* Ba4MgSb3O12 in Im-3m: r2SCAN meta-GGA distance between the nearest antimony and oxygen atoms 1.98 Å, distance between the nearest magnesium and oxygen atoms 2.15 Å, distance between the nearest barium and oxygen atoms 2.92 Å
* Hf$_{2}$MnNb in P4/mmm, #123: r2SCAN meta-GGA distance between the nearest hafnium and manganese atoms 2.91 Å, distance between the nearest hafnium and niobium atoms 2.93 Å
* Fe$_{9}$ScY$_{2}$ in R$\bar{3}$m, #166: r2SCAN meta-GGA nearest-neighbour spacing d(Fe–Fe) 2.43 Å, distance between the nearest scandium and iron atoms 2.96 Å, distance between the nearest yttrium and iron atoms 2.96 Å
* Ba2CuTi2F14 in C2/c: r2SCAN meta-GGA distance between the nearest titanium and fluorine atoms 1.81 Å, distance between the nearest copper and fluorine atoms 1.82 Å, distance between the nearest barium and fluorine atoms 2.60 Å
* CaSn$_{2}$Sr$_{2}$ in C2/m, #12: r2SCAN meta-GGA nearest-neighbour spacing d(Sn–Sn) 2.99 Å, distance between the nearest calcium and tin atoms 3.16 Å, distance between the nearest strontium and tin atoms 3.39 Å
* Co$_{2}$F$_{6}$Zn in P$\bar{3}$1m, #162: r2SCAN+U distance between the nearest cobalt and fluorine atoms 2.04 Å, distance between the nearest zinc and fluorine atoms 2.05 Å
* Hf$_{5}$PdRh$_{4}$ in P4/mmm, #123: r2SCAN meta-GGA distance between the nearest hafnium and rhodium atoms 2.79 Å, distance between the nearest hafnium and palladium atoms 2.87 Å
* La8Ir3PtTe4 in R-3m: r2SCAN+rVV10 distance between the nearest lanthanum and iridium atoms 2.92 Å, distance between the nearest lanthanum and platinum atoms 2.99 Å, distance between the nearest lanthanum and tellurium atoms 3.27 Å
* Br$_{2}$I$_{4}$PtTl$_{2}$ in C2/m, #12: r2SCAN+rVV10 distance between the nearest platinum and bromine atoms 2.49 Å, distance between the nearest platinum and iodine atoms 2.68 Å, distance between the nearest thallium and bromine atoms 3.34 Å
* Ti5In6 in Immm: r2SCAN meta-GGA distance between the nearest titanium and indium atoms 2.80 Å, nearest-neighbour spacing d(In–In) 2.94 Å
* NaAgSn2Cl6 in R3: r2SCAN+rVV10 distance between the nearest silver and chlorine atoms 2.62 Å, distance between the nearest tin and chlorine atoms 2.63 Å, distance between the nearest sodium and chlorine atoms 2.70 Å
* K$_{2}$O$_{4}$Os in C2/m, #12: r2SCAN meta-GGA distance between the nearest osmium and oxygen atoms 1.79 Å, distance between the nearest potassium and oxygen atoms 2.68 Å
* Si$_{3}$Y$_{2}$ in Imm2, #44: r2SCAN meta-GGA nearest-neighbour spacing d(Si–Si) 2.31 Å, distance between the nearest yttrium and silicon atoms 2.94 Å
* CeMgNSb in P4/nmm, #129: r2SCAN meta-GGA distance between the nearest cerium and nitrogen atoms 2.34 Å, distance between the nearest magnesium and antimony atoms 2.83 Å
* RaS$_{3}$U in Pnma, #62: r2SCAN+rVV10 distance between the nearest uranium and sulfur atoms 2.66 Å, distance between the nearest radium and sulfur atoms 3.25 Å
* FeRhPt2 in P4/mmm: r2SCAN meta-GGA distance between the nearest iron and rhodium atoms 2.71 Å, nearest-neighbour spacing d(Pt–Pt) 2.71 Å
* Ba$_{5}$Bi$_{2}$Rh in Pbam, #55: r2SCAN+rVV10 distance between the nearest barium and rhodium atoms 2.95 Å, distance between the nearest barium and bismuth atoms 3.54 Å
* Cl$_{3}$I$_{4}$Ta$_{3}$Te in P3m1, #156: r2SCAN+rVV10 distance between the nearest tantalum and chlorine atoms 2.43 Å, distance between the nearest tantalum and tellurium atoms 2.70 Å, distance between the nearest tantalum and iodine atoms 2.86 Å
* K$_{4}$Mo$_{2}$O$_{6}$S$_{2}$·3H$_{2}$O in C2/c, #15: r2SCAN meta-GGA distance between the nearest oxygen and hydrogen atoms 0.97 Å, distance between the nearest molybdenum and oxygen atoms 1.75 Å, distance between the nearest molybdenum and sulfur atoms 2.24 Å, distance between the nearest potassium and oxygen atoms 2.71 Å
* C$_{6}$H$_{2}$Cl$_{3}$NO$_{2}$ in P$\bar{1}$, #2: r2SCAN+rVV10 distance between the nearest carbon and hydrogen atoms 1.08 Å, distance between the nearest oxygen and nitrogen atoms 1.22 Å, nearest-neighbour spacing d(C–C) 1.38 Å, distance between the nearest carbon and chlorine atoms 1.70 Å
* GeP$_{4}$Sr$_{4}$ in P$\bar{4}$3n, #218: r2SCAN+rVV10 distance between the nearest germanium and phosphorus atoms 2.35 Å, distance between the nearest strontium and phosphorus atoms 3.08 Å
* Au$_{2}$HfSc in P4/mmm, #123: r2SCAN meta-GGA distance between the nearest hafnium and gold atoms 2.93 Å, distance between the nearest scandium and gold atoms 2.93 Å
* CaPt$_{2}$Ti in P4/mmm, #123: r2SCAN meta-GGA distance between the nearest titanium and platinum atoms 2.68 Å, distance between the nearest calcium and platinum atoms 3.14 Å
* Fe$_{2}$Pt in Immm, #71: r2SCAN meta-GGA nearest-neighbour spacing d(Fe–Fe) 2.55 Å, distance between the nearest iron and platinum atoms 2.64 Å
* C$_{11}$H$_{18}$Cl$_{2}$N$_{4}$OZn in P$\bar{1}$, #2: r2SCAN+rVV10 distance between the nearest hydrogen and oxygen atoms 0.97 Å, distance between the nearest nitrogen and hydrogen atoms 1.02 Å, distance between the nearest hydrogen and carbon atoms 1.09 Å, distance between the nearest nitrogen and carbon atoms 1.34 Å, nearest-neighbour spacing d(C–C) 1.39 Å, distance between the nearest nitrogen and zinc atoms 2.01 Å
* MnRh4CuAl2 in P4/mmm: r2SCAN meta-GGA distance between the nearest rhodium and aluminum atoms 2.57 Å, distance between the nearest rhodium and copper atoms 2.57 Å, distance between the nearest manganese and rhodium atoms 2.59 Å
* MnRh$_{3}$Y$_{2}$ in R$\bar{3}$m, #166: r2SCAN meta-GGA distance between the nearest manganese and rhodium atoms 2.57 Å, distance between the nearest yttrium and rhodium atoms 2.94 Å
* AsRh$_{2}$Sn in Pmn2$_{1}$, #31: r2SCAN meta-GGA distance between the nearest rhodium and arsenic atoms 2.47 Å, distance between the nearest rhodium and tin atoms 2.60 Å
* BaClMoO$_{4}$ in C2/m, #12: r2SCAN+rVV10 distance between the nearest molybdenum and oxygen atoms 1.75 Å, nearest-neighbour spacing d(Cl–Cl) 2.01 Å, distance between the nearest barium and oxygen atoms 2.70 Å
* InMg$_{8}$Pd$_{2}$ in C2/m, #12: r2SCAN meta-GGA distance between the nearest magnesium and palladium atoms 2.60 Å, distance between the nearest magnesium and indium atoms 3.00 Å
* K2CeErSe4 in P2/m: r2SCAN+rVV10 distance between the nearest erbium and selenium atoms 2.86 Å, distance between the nearest cerium and selenium atoms 2.96 Å, distance between the nearest potassium and selenium atoms 3.24 Å
* BrSY in Pmmn, #59: r2SCAN+rVV10 distance between the nearest yttrium and sulfur atoms 2.71 Å, distance between the nearest yttrium and bromine atoms 2.81 Å